| Compound | Space group | System | Functional | Remark | Result |
|---|---|---|---|---|---|
| calcium chromium platinum phosphide (Ca₂CrPt₇P₃) | I-4m2 | - | DFT (r2SCAN) | - | magnetization M 0.00 Bohr magnetons per atom |
| bismuth gallium oxide (BiGaO₃) | R3c | - | DFT (r2SCAN) | - | zz component of the Bi electric-field-gradient tensor in its principal axis system -36.2 ×10²¹ V/m²; Bi-site field-gradient asymmetry parameter 0.00; magnitude of the Bi quadrupole coupling constant 370 MHz; highest nuclear quadrupole resonance frequency of bismuth 61.6 MHz; zz component of the Ga electric-field-gradient tensor in its principal axis system 2.85 ×10²¹ V/m²; Ga-site field-gradient asymmetry parameter 0.00 |
| Ba₂GeI₆ | R-3m | - | PET-OMAD-S+D3(BJ) (machine-learned potential) | - | arithmetic mean of the Voigt and Reuss shear moduli 6.73 GPa; isotropic Young's modulus in the Voigt–Reuss–Hill (VRH) scheme 17.70 GPa; C11 25.66 GPa; C12 10.76 GPa; C13 12.10 GPa; C33 22.98 GPa |
| Zr3VPd12 | P4/mmm | - | DFT (r2SCAN) | - | incompressibility 183 GPa |
| Sc₂Pt₃In₅ intermetallic | Cmc2₁ | - | DFT (r2SCAN) | - | density of states at the Fermi level with spin-orbit coupling 0.51 per eV per atom |
| marcasite-type RuN₂ | - | uniaxial [001] strain of +1.5% | r2SCAN-L | doubtful: the average over energy may be far from the value at the Fermi level itself, and can even change the other way | electronic density of states near the Fermi level (within about 0.2 eV) 0.419 states/eV per atom |
| niobium iridium antimonide (Nb₆IrSb) | Pm-3 | 121Sb Mössbauer spectrum | DFT (r2SCAN) | - | Sb Mössbauer isomer shift with respect to InSb 3.09 mm/s; nuclear quadrupole coupling constant of antimony 0.00 mm/s |
| hafnium aluminum carbide (Hf₅Al₂C₃) | R-3m | wavelength: 633, thickness: 10 | PBEsol, for the best-conducting or the mean polarisation | above a zero of ε1 at 1.50 eV that is too damped to count | lowest plasmon energy ħω_p (highest-conductivity or averaged polarization) 19.00 eV |